formula & space group & method & remark & result \\
\hline
Y₄PSe₃ & Pm3̄m, #221 & SevenNet-l3i5 (machine-learned potential) & - & cell volume V 190.3 Å³; number of atoms in the cell 8 \\
Nb₂V₂GeSi & P4mm, #99 & DFT-LDA & - & cell volume 86.85 Å³; number of formula units Z 1; volume per atom 14.47 Å³ \\
Y3ZrO6 & R-3 & r²SCAN+rVV10 & - & conventional cell volume (hexagonal axes, 60 atoms) 862.2 Å³ \\
Pu₂Rh₂In & P4/mbm, #127 & PBEsol+D3(BJ) & - & cell volume (10 atoms) 191.3 Å³ \\
La₂Co₂Ge₂N & C2/m, #12 & SevenNet-0 (machine-learned potential) & - & volume of the unit cell (14 atoms) 256.3 Å³ \\
α-NbPd₃ & - & DFT-LDA & - & unit cell volume 117.0 Å³; number of formula units Z 2 \\
Cu₂NiWS₆ & P1, #1 & r²SCAN+rVV10 & - & unit cell volume (Z = 2) 414.8 Å³; volume per atom 20.74 Å³ \\
Li3MnFe2F12 & P21212 & r²SCAN+U & - & conventional cell volume 387.0 Å³; number of atoms in the cell 36 \\
Mn₂Co₄Ga₂C & I4/mmm, #139 & r2SCAN meta-GGA & doubtful: it relaxed to a cell whose proportions differ from the given one's by over 8% & cell volume V (18 atoms) 202.2 Å³ \\
Y₄ZrN₅ & I4/m, #87 & r2SCAN meta-GGA & - & conventional cell volume 279.8 Å³; number of atoms in the cell 20 \\
Ca₂MgPbGe₂ & P4̄m2, #115 & DFT (PBE) & - & unit cell volume 170.8 Å³; number of formula units Z 1; volume per atom 28.47 Å³ \\
SrInClBr₂ & P2₁/m, #11 & DFT (PBEsol) & - & volume of the unit cell 323.7 Å³; number of atoms in the cell 10 \\